First-principles data

compound & symmetry & theory & largest longitudinal-mode acousto-optic figure of merit [10⁻¹⁵ s³/kg] & maximum Brillouin figure of merit n⁷p²/(ρv) [10⁻⁹ m² s/kg] & pressure dependence of the mean index of refraction d⟨n⟩/dP [10⁻³ per GPa] & highest photoelastic stress coefficient [per TPa] \\
\hline
W$_2$Na$_2$O$_7$ & P$\bar{1}$, triclinic & r²SCAN+rVV10 & 7.12 & 151 & 8.80 & 7.83 \\
ZnGaAsS & R3m & r²SCAN+rVV10 & 19.18 & 130 & -9.22 & 18.64 \\